With r²SCAN, we obtain for tetragonal As2 Cu9 S12 Sb1 [I-42m] a vibrational entropy (50 K) of 91 J/(mol K), a vibrational entropy (100 K) of 262 J/(mol K), a vibrational entropy (200 K) of 557 J/(mol K), a vibrational entropy (298 K) of 766 J/(mol K), a vibrational entropy (600 K) of 1164 J/(mol K) and a vibrational entropy (1000 K) of 1466 J/(mol K). With r2SCAN, quasi-harmonic to first order, at constant pressure, with the electrons' part, if any, we obtain for cubic O19 Os6 Sr4 [I23] a heat capacity at constant pressure at 300 K by r2SCAN of 557 J/(mol K).